Bi2Ge3Te6 [R-3m], holes; HSE06+SOC; Seebeck coefficient at 600 K (doping 1e+18 per cm³): 168 μV/K; Seebeck coefficient at 600 K (doping 1e+19 per cm³): 310 μV/K; Seebeck coefficient at 600 K (doping 1e+20 per cm³): 240 μV/K
Hg3BeS4 [I-42m], electrons; r²SCAN+SOC (remark: The undoped crystal's own electrons and holes change the coefficient by 10 μV/K or more up to 10¹⁸ per cm³ at 900 K, and the second set's often at heavier doping and lower temperature too. Those values hang on the gap, and on giving electrons and holes the same relaxation time. r2SCAN usually makes a gap too narrow. HSE06 gives these bands a gap of 1.38 eV); Seebeck coefficient at 600 K (doping 1e+18 per cm³): -314 μV/K; Seebeck coefficient at 600 K (doping 1e+19 per cm³): -141 μV/K; Seebeck coefficient at 600 K (doping 1e+20 per cm³): -48 μV/K
rucklidgeite (PbBi2Te4), holes in the valence band; HSE06+SOC; Seebeck coefficient at 600 K (doping 1e+18 per cm³): 42 μV/K; Seebeck coefficient at 600 K (doping 1e+19 per cm³): 162 μV/K; Seebeck coefficient at 600 K (doping 1e+20 per cm³): 187 μV/K
rutile GeO2 [P42/mnm], holes; r²SCAN+SOC; Seebeck coefficient at 600 K (doping 1e+18 per cm³): 627 μV/K; Seebeck coefficient at 600 K (doping 1e+19 per cm³): 429 μV/K; Seebeck coefficient at 600 K (doping 1e+20 per cm³): 238 μV/K; Seebeck coefficient at 600 K (doping 1e+21 per cm³): 89 μV/K
Mg2TeS [I-42d], holes; HSE06+SOC; Seebeck coefficient at 600 K (doping 1e+18 per cm³): 761 μV/K; Seebeck coefficient at 600 K (doping 1e+19 per cm³): 562 μV/K; Seebeck coefficient at 600 K (doping 1e+20 per cm³): 366 μV/K; Seebeck coefficient at 600 K (doping 1e+21 per cm³): 182 μV/K
Ga2GeO5 [Cmcm], holes; HSE06+SOC; Seebeck coefficient at 600 K (doping 1e+18 per cm³): 747 μV/K; Seebeck coefficient at 600 K (doping 1e+19 per cm³): 549 μV/K; Seebeck coefficient at 600 K (doping 1e+20 per cm³): 352 μV/K; Seebeck coefficient at 600 K (doping 1e+21 per cm³): 171 μV/K
SiO2 [C2221], holes; HSE06+SOC; Seebeck coefficient at 600 K (doping 1e+18 per cm³): 771 μV/K; Seebeck coefficient at 600 K (doping 1e+19 per cm³): 572 μV/K; Seebeck coefficient at 600 K (doping 1e+20 per cm³): 375 μV/K; Seebeck coefficient at 600 K (doping 1e+21 per cm³): 184 μV/K
Sr5Bi3F [I4/mcm, tetragonal], CB electrons; HSE06+SOC; Seebeck coefficient at 600 K (doping 1e+18 per cm³): -15 μV/K; Seebeck coefficient at 600 K (doping 1e+19 per cm³): -117 μV/K; Seebeck coefficient at 600 K (doping 1e+20 per cm³): -115 μV/K
defect chalcopyrite CdGa2Te4 [I-4], holes; r²SCAN+SOC; Seebeck coefficient at 600 K (doping 1e+18 per cm³): 562 μV/K; Seebeck coefficient at 600 K (doping 1e+19 per cm³): 369 μV/K; Seebeck coefficient at 600 K (doping 1e+20 per cm³): 201 μV/K; Seebeck coefficient at 600 K (doping 1e+21 per cm³): 76 μV/K
Cu3TaSe3S [R3m], holes; HSE06+SOC; Seebeck coefficient at 600 K (doping 1e+18 per cm³): 617 μV/K; Seebeck coefficient at 600 K (doping 1e+19 per cm³): 422 μV/K; Seebeck coefficient at 600 K (doping 1e+20 per cm³): 247 μV/K; Seebeck coefficient at 600 K (doping 1e+21 per cm³): 112 μV/K
Sb8Se3S9 [P-1, triclinic], CB electrons; r²SCAN+SOC; Seebeck coefficient at 600 K (doping 1e+18 per cm³): -598 μV/K; Seebeck coefficient at 600 K (doping 1e+19 per cm³): -400 μV/K; Seebeck coefficient at 600 K (doping 1e+20 per cm³): -205 μV/K; Seebeck coefficient at 600 K (doping 1e+21 per cm³): -37 μV/K
ZnBeSe2 [Pmn2_1, orthorhombic], CB electrons; HSE06+SOC; Seebeck coefficient at 600 K (doping 1e+18 per cm³): -483 μV/K; Seebeck coefficient at 600 K (doping 1e+19 per cm³): -308 μV/K; Seebeck coefficient at 600 K (doping 1e+20 per cm³): -212 μV/K; Seebeck coefficient at 600 K (doping 1e+21 per cm³): -109 μV/K
silver orthoarsenate [R3c, rhombohedral], CB electrons; r²SCAN+SOC (remark: The undoped crystal's own electrons and holes change the coefficient by 10 μV/K or more up to 10¹⁹ per cm³ at 600 K and up to 10¹⁹ at 900 K, and the second set's often at heavier doping and lower temperature too. Those values hang on the gap, and on giving electrons and holes the same relaxation time. r2SCAN usually makes a gap too narrow. HSE06 gives these bands a gap of 1.40 eV); Seebeck coefficient at 600 K (doping 1e+18 per cm³): -262 μV/K; Seebeck coefficient at 600 K (doping 1e+19 per cm³): -258 μV/K; Seebeck coefficient at 600 K (doping 1e+20 per cm³): -110 μV/K
AgZnInSe3 [Cm, monoclinic], CB electrons; r²SCAN+SOC (remark: The undoped crystal's own electrons and holes change the coefficient by 10 μV/K or more up to 10¹⁸ per cm³ at 600 K and up to 10¹⁸ at 900 K, and the second set's often at heavier doping and lower temperature too. Those values hang on the gap, and on giving electrons and holes the same relaxation time. r2SCAN usually makes a gap too narrow. HSE06 gives these bands a gap of 0.93 eV); Seebeck coefficient at 600 K (doping 1e+18 per cm³): -254 μV/K; Seebeck coefficient at 600 K (doping 1e+19 per cm³): -120 μV/K
CaWO4 [I41/a], holes; r²SCAN+SOC; Seebeck coefficient at 600 K (doping 1e+18 per cm³): 809 μV/K; Seebeck coefficient at 600 K (doping 1e+19 per cm³): 611 μV/K; Seebeck coefficient at 600 K (doping 1e+20 per cm³): 413 μV/K; Seebeck coefficient at 600 K (doping 1e+21 per cm³): 222 μV/K
AlB2-type ZrB2 [P6/mmm], electrons; HSE06+SOC; Seebeck coefficient at 600 K (doping 1e+18 per cm³): -20 μV/K; Seebeck coefficient at 600 K (doping 1e+19 per cm³): -20 μV/K; Seebeck coefficient at 600 K (doping 1e+20 per cm³): -20 μV/K; Seebeck coefficient at 600 K (doping 1e+21 per cm³): -17 μV/K
BaH2SiP4O14 [P-1, triclinic], holes in the valence band; HSE06+SOC (remark: The holes are so heavy that they may hop rather than move in bands, which the calculation assumes); Seebeck coefficient at 600 K (doping 1e+18 per cm³): 803 μV/K; Seebeck coefficient at 600 K (doping 1e+19 per cm³): 604 μV/K; Seebeck coefficient at 600 K (doping 1e+20 per cm³): 406 μV/K; Seebeck coefficient at 600 K (doping 1e+21 per cm³): 205 μV/K
La6Al2SiS14 [P3, trigonal], holes in the valence band; r²SCAN+SOC; Seebeck coefficient at 600 K (doping 1e+18 per cm³): 620 μV/K; Seebeck coefficient at 600 K (doping 1e+19 per cm³): 423 μV/K; Seebeck coefficient at 600 K (doping 1e+20 per cm³): 234 μV/K; Seebeck coefficient at 600 K (doping 1e+21 per cm³): 84 μV/K
Li3DySb2 [P-3m1], holes; r²SCAN+SOC (remark: The undoped crystal's own electrons and holes change the coefficient by 10 μV/K or more up to 10¹⁹ per cm³ at 300 K, up to 10²⁰ at 600 K and up to 10²⁰ at 900 K, and the second set's often at heavier doping and lower temperature too. Those values, of which some even have their sign reversed, hang on the overlap, and on giving electrons and holes the same relaxation time. r2SCAN can close a real gap. In the DFT code and without spin-orbit coupling, HSE06 gives these bands a gap of 0.12 eV); Seebeck coefficient at 600 K (doping 1e+18 per cm³): -33 μV/K; Seebeck coefficient at 600 K (doping 1e+19 per cm³): -19 μV/K; Seebeck coefficient at 600 K (doping 1e+20 per cm³): 69 μV/K
C2H18N8O8P2 [P-1, triclinic], holes in the valence band; HSE06+SOC; Seebeck coefficient at 600 K (doping 1e+18 per cm³): 721 μV/K; Seebeck coefficient at 600 K (doping 1e+19 per cm³): 522 μV/K; Seebeck coefficient at 600 K (doping 1e+20 per cm³): 324 μV/K; Seebeck coefficient at 600 K (doping 1e+21 per cm³): 127 μV/K
Y2Cu2O2TeSe [P4mm, tetragonal], CB electrons; r²SCAN+SOC; Seebeck coefficient at 600 K (doping 1e+18 per cm³): -480 μV/K; Seebeck coefficient at 600 K (doping 1e+19 per cm³): -289 μV/K; Seebeck coefficient at 600 K (doping 1e+20 per cm³): -154 μV/K; Seebeck coefficient at 600 K (doping 1e+21 per cm³): -118 μV/K
TaPtS5 [Cmcm], electrons; r²SCAN+SOC (remark: The undoped crystal's own electrons and holes change the coefficient by 10 μV/K or more up to 10²⁰ per cm³ at 300 K, up to 10²⁰ at 600 K and up to 10²¹ at 900 K, and the second set's often at heavier doping and lower temperature too. Those values, of which some even have their sign reversed, hang on the overlap, and on giving electrons and holes the same relaxation time. r2SCAN can close a real gap. HSE06 gives these bands no gap); Seebeck coefficient at 600 K (doping 1e+21 per cm³): -7 μV/K
KErS2 [R-3m, rhombohedral], holes in the valence band; hybrid DFT (HSE06); Seebeck coefficient at 600 K (doping 1e+18 per cm³): 649 μV/K; Seebeck coefficient at 600 K (doping 1e+19 per cm³): 451 μV/K; Seebeck coefficient at 600 K (doping 1e+20 per cm³): 257 μV/K; Seebeck coefficient at 600 K (doping 1e+21 per cm³): 92 μV/K
CaMg2F6 [C2/m, monoclinic], CB electrons; HSE06+SOC; Seebeck coefficient at 600 K (doping 1e+18 per cm³): -513 μV/K; Seebeck coefficient at 600 K (doping 1e+19 per cm³): -317 μV/K; Seebeck coefficient at 600 K (doping 1e+20 per cm³): -139 μV/K
CsZn2HP2O8 [Cmce, orthorhombic], holes in the valence band; HSE06+SOC (remark: The holes are so heavy that they may hop rather than move in bands, which the calculation assumes); Seebeck coefficient at 600 K (doping 1e+18 per cm³): 808 μV/K; Seebeck coefficient at 600 K (doping 1e+19 per cm³): 610 μV/K; Seebeck coefficient at 600 K (doping 1e+20 per cm³): 412 μV/K; Seebeck coefficient at 600 K (doping 1e+21 per cm³): 213 μV/K
α-quartz beryllium difluoride, holes in the valence band; HSE06+SOC (remark: The holes are so heavy that they may hop rather than move in bands, which the calculation assumes); Seebeck coefficient at 600 K (doping 1e+18 per cm³): 900 μV/K; Seebeck coefficient at 600 K (doping 1e+19 per cm³): 701 μV/K; Seebeck coefficient at 600 K (doping 1e+20 per cm³): 503 μV/K; Seebeck coefficient at 600 K (doping 1e+21 per cm³): 304 μV/K
Sc3IrO6 [R-3, rhombohedral], CB electrons; r²SCAN+SOC; Seebeck coefficient at 600 K (doping 1e+18 per cm³): -803 μV/K; Seebeck coefficient at 600 K (doping 1e+19 per cm³): -605 μV/K; Seebeck coefficient at 600 K (doping 1e+20 per cm³): -406 μV/K; Seebeck coefficient at 600 K (doping 1e+21 per cm³): -207 μV/K
CaNb2O4 [Pbcm, orthorhombic], holes in the valence band; HSE06+SOC; Seebeck coefficient at 600 K (doping 1e+18 per cm³): 534 μV/K; Seebeck coefficient at 600 K (doping 1e+19 per cm³): 338 μV/K; Seebeck coefficient at 600 K (doping 1e+20 per cm³): 157 μV/K; Seebeck coefficient at 600 K (doping 1e+21 per cm³): 48 μV/K
LaYZn2As2O2 [P4mm, tetragonal], CB electrons; HSE06+SOC; Seebeck coefficient at 600 K (doping 1e+18 per cm³): -516 μV/K; Seebeck coefficient at 600 K (doping 1e+19 per cm³): -327 μV/K; Seebeck coefficient at 600 K (doping 1e+20 per cm³): -182 μV/K; Seebeck coefficient at 600 K (doping 1e+21 per cm³): -76 μV/K
Ba4Bi2O [I4/mmm], electrons; r²SCAN+SOC (remark: The undoped crystal's own electrons and holes change the coefficient by 10 μV/K or more up to 10¹⁸ per cm³ at 600 K and up to 10¹⁹ at 900 K, and the second set's often at heavier doping and lower temperature too. Those values hang on the gap, and on giving electrons and holes the same relaxation time. r2SCAN usually makes a gap too narrow. HSE06 gives these bands a gap of 0.48 eV); Seebeck coefficient at 600 K (doping 1e+18 per cm³): -288 μV/K; Seebeck coefficient at 600 K (doping 1e+19 per cm³): -220 μV/K; Seebeck coefficient at 600 K (doping 1e+20 per cm³): -90 μV/K
SrMg2P2 [P-3m1, trigonal], holes in the valence band; r²SCAN+SOC; Seebeck coefficient at 600 K (doping 1e+18 per cm³): 664 μV/K; Seebeck coefficient at 600 K (doping 1e+19 per cm³): 466 μV/K; Seebeck coefficient at 600 K (doping 1e+20 per cm³): 274 μV/K; Seebeck coefficient at 600 K (doping 1e+21 per cm³): 108 μV/K
hafnium trisulphide [Cmcm, orthorhombic], holes in the valence band; HSE06+SOC; Seebeck coefficient at 600 K (doping 1e+18 per cm³): 636 μV/K; Seebeck coefficient at 600 K (doping 1e+19 per cm³): 439 μV/K; Seebeck coefficient at 600 K (doping 1e+20 per cm³): 258 μV/K; Seebeck coefficient at 600 K (doping 1e+21 per cm³): 135 μV/K